{"formula": "intermetallic Ca2Zn3Ga", "sg": "Fmmm, orthorhombic", "xc": "r2SCAN", "energy above hull (E_hull) [meV per atom]": 31, "cohesive energy [eV atom⁻¹]": 2.28, "total density of states (TDOS) at E_F [per eV per atom]": 0.52, "bare Sommerfeld coefficient [mJ/(mol K²)]": 7.32, "crystal density [g/cc]": 4.49}
{"formula": "amorphous Se0.71Ge0.23In0.06", "xc": "r2SCAN+rVV10", "remark": "a learned potential made the glass", "vibrational entropy (300 K) [k_B per atom]": 4.90, "zero-point vibrational energy [meV per atom]": 27.6}
{"formula": "La6Bi2Sb3Te", "sg": "C2/m, monoclinic", "xc": "r2SCAN+rVV10", "energy above hull (E_hull) [meV per atom]": 2, "cohesive energy [eV atom⁻¹]": 4.98, "total density of states (TDOS) at E_F [per eV per atom]": 0.23, "bare Sommerfeld coefficient [mJ/(mol K²)]": 6.5, "crystal density [g/cc]": 6.87, "formation energy per atom including spin-orbit coupling [eV atom⁻¹]": -1.527}
{"formula": "nickel tin arsenide Ni6SnAs", "sg": "P4/mmm, tetragonal", "xc": "r2SCAN", "energy above hull (E_hull) [meV per atom]": 44, "cohesive energy [eV atom⁻¹]": 4.38, "total density of states (TDOS) at E_F [per eV per atom]": 0.50, "bare Sommerfeld coefficient [mJ/(mol K²)]": 9.52, "crystal density [g/cc]": 9.56, "formation energy per atom including spin-orbit coupling [eV atom⁻¹]": -0.125}
{"formula": "intermetallic TiZrAg", "sg": "I4mm, tetragonal", "xc": "PBEsol+DMFT", "electronic specific-heat coefficient γ [mJ/(mol K²)]": 4.335}
{"formula": "BaTi8S16", "sg": "P-3m1", "xc": "r2SCAN+rVV10", "energy above hull (E_hull) [meV per atom]": 4, "cohesive energy [eV atom⁻¹]": 5.27, "total density of states (TDOS) at E_F [per eV per atom]": 0.43, "bare Sommerfeld coefficient [mJ/(mol K²)]": 25.2, "crystal density [g/cc]": 3.17}
{"formula": "Ca3TeS2", "sg": "P-3m1", "xc": "r2SCAN+rVV10", "constant-volume heat capacity at 50 K [J/(mol K)]": 35.4, "constant-volume heat capacity at 100 K [J/(mol K)]": 90.6, "constant-volume heat capacity at 200 K [J/(mol K)]": 130.2, "constant-volume heat capacity at 298 K [J/(mol K)]": 140.4, "constant-volume heat capacity at 600 K [J/(mol K)]": 147.0, "constant-volume heat capacity at 1000 K [J/(mol K)]": 148.8}
{"formula": "calcium yttrium sulfide Ca3YS4", "sg": "Cmmm, orthorhombic", "xc": "r2SCAN", "energy above hull (E_hull) [meV per atom]": 15, "cohesive energy [eV atom⁻¹]": 5.17, "total density of states (TDOS) at E_F [per eV per atom]": 0.22, "bare Sommerfeld coefficient [mJ/(mol K²)]": 4.16, "crystal density [g/cc]": 3.13}
{"formula": "lanthanum silver tin silicide La2Ag2SnSi", "sg": "P3m1, trigonal", "xc": "r2SCAN", "energy above hull (E_hull) [meV per atom]": 31, "cohesive energy [eV atom⁻¹]": 4.23, "total density of states (TDOS) at E_F [per eV per atom]": 0.11, "bare Sommerfeld coefficient [mJ/(mol K²)]": 1.56, "crystal density [g/cc]": 7.00, "formation energy per atom including spin-orbit coupling [eV atom⁻¹]": -0.643}
{"formula": "sodium chromium fluoride NaCrF4", "sg": "P2_1/c, monoclinic", "xc": "r2SCAN+U", "S_vib(50 K) [J/(mol K)]": 9.6, "S_vib(100 K) [J/(mol K)]": 36.0, "S_vib(200 K) [J/(mol K)]": 91.8, "S_vib(298 K) [J/(mol K)]": 137.4, "S_vib(600 K) [J/(mol K)]": 231.6, "S_vib(1000 K) [J/(mol K)]": 305.4}
{"formula": "nickel aluminum chromium oxide NiAlCrO4", "sg": "P4_122, tetragonal", "xc": "r2SCAN+U", "S_vib(50 K) [J/(mol K)]": 2.1, "S_vib(100 K) [J/(mol K)]": 14.0, "S_vib(200 K) [J/(mol K)]": 54.6, "S_vib(298 K) [J/(mol K)]": 96.6, "S_vib(600 K) [J/(mol K)]": 196.0, "S_vib(1000 K) [J/(mol K)]": 280.0}
{"formula": "dititanium trisulfide (Ti2S3)", "sg": "R-3c, rhombohedral", "xc": "PBEsol+DMFT", "electronic specific-heat coefficient γ [mJ/(mol K²)]": 11.955}
{"formula": "titanium rhodium arsenide TiRhAs", "sg": "P-62m, hexagonal", "xc": "PBEsol+DMFT", "electronic specific-heat coefficient γ [mJ/(mol K²)]": 3.945}
{"formula": "intermetallic LaMg3Ir", "sg": "P2_1/m, monoclinic", "xc": "r2SCAN", "energy above hull (E_hull) [meV per atom]": 38, "cohesive energy [eV atom⁻¹]": 3.61, "total density of states (TDOS) at E_F [per eV per atom]": 0.50, "bare Sommerfeld coefficient [mJ/(mol K²)]": 5.85, "crystal density [g/cc]": 5.75, "formation energy per atom including spin-orbit coupling [eV atom⁻¹]": -0.360}
{"formula": "TiRu6Ga5", "sg": "Cmmm", "xc": "r2SCAN, harmonic", "S_vib(298 K, r2SCAN) [J/(mol K)]": 366, "largest vibrational wavenumber at the Brillouin-zone centre (r2SCAN, LO shift omitted) [1/cm]": 257, "r2SCAN imaginary soft-mode frequency (most negative value, 0 if none) [1/cm]": 0, "frequency of the lowest-lying optic mode at the Brillouin-zone centre (r²SCAN, imaginary taken as negative) [1/cm]": 91, "phonon DOS centroid (r2SCAN) [1/cm]": 181, "zero-point energy (ZPE) calculated with r2SCAN [meV per atom]": 33.7}
{"formula": "platinum iridium sulfide PtIrS4", "sg": "C2/m, monoclinic", "xc": "r2SCAN+rVV10", "energy above hull (E_hull) [meV per atom]": 64, "cohesive energy [eV atom⁻¹]": 4.76, "total density of states (TDOS) at E_F [per eV per atom]": 0.35, "bare Sommerfeld coefficient [mJ/(mol K²)]": 4.92, "crystal density [g/cc]": 8.19, "formation energy per atom including spin-orbit coupling [eV atom⁻¹]": -0.427}